We ran G0W0 from r2SCAN on SiC in P2₁, No. 4 and found that its theoretical least direct gap by G0W0 with spin-orbit coupling is 3.69 eV and its theoretical excess of the least direct gap over the band gap by G0W0 with spin-orbit coupling is 0.07 eV. We ran G0W0 from r2SCAN on B6P in R-3m and found that its theoretical least direct gap by G0W0 with spin-orbit coupling is 3.63 eV and its theoretical excess of the least direct gap over the band gap by G0W0 with spin-orbit coupling is 0.27 eV. We ran G0W0 from r2SCAN (with r2SCAN's spin-orbit coupling added) on BaAl2SiO6 in R32 and found that its theoretical least direct gap by G0W0 with spin-orbit coupling is 7.57 eV and its theoretical excess of the least direct gap over the band gap by G0W0 with spin-orbit coupling is 0.11 eV. We ran G0W0 from r2SCAN (with r2SCAN's spin-orbit coupling added) on Al2GeSe in I-42d and found that its theoretical least direct gap by G0W0 with spin-orbit coupling is 2.21 eV and its theoretical excess of the least direct gap over the band gap by G0W0 with spin-orbit coupling is 0.12 eV. When SrNb₂O₄ in Pbcm, No. 57 is calculated with G0W0 from r2SCAN (with r2SCAN's spin-orbit coupling added), the theoretical least direct gap by G0W0 with spin-orbit coupling is 2.16 eV and the theoretical excess of the least direct gap over the band gap by G0W0 with spin-orbit coupling is 0.35 eV. We ran G0W0 from r2SCAN on w-BN in P6₃mc, No. 186 and found that its theoretical least direct gap by G0W0 with spin-orbit coupling is 10.81 eV and its theoretical excess of the least direct gap over the band gap by G0W0 with spin-orbit coupling is 3.44 eV. When K₄BC₇SCl in P3m1, No. 156 is calculated with G0W0 from r2SCAN, the theoretical least direct gap by G0W0 with spin-orbit coupling is 1.06 eV and the theoretical excess of the least direct gap over the band gap by G0W0 with spin-orbit coupling is 0.58 eV. We ran G0W0 from r2SCAN (with r2SCAN's spin-orbit coupling added) on Sr3GeN3 in R-3 and found that its theoretical least direct gap by G0W0 with spin-orbit coupling is 1.25 eV and its theoretical excess of the least direct gap over the band gap by G0W0 with spin-orbit coupling is 0.30 eV. When HfTiSnO₆ in Pna2₁, No. 33 is calculated with G0W0 from r2SCAN (with r2SCAN's spin-orbit coupling added), the theoretical least direct gap by G0W0 with spin-orbit coupling is 5.25 eV and the theoretical excess of the least direct gap over the band gap by G0W0 with spin-orbit coupling is 0.19 eV. We ran G0W0 from r2SCAN (with r2SCAN's spin-orbit coupling added) on Y₃O₃(OH)Se in R3̄m, No. 166 and found that its theoretical least direct gap by G0W0 with spin-orbit coupling is 3.85 eV and its theoretical excess of the least direct gap over the band gap by G0W0 with spin-orbit coupling is 0.00 eV.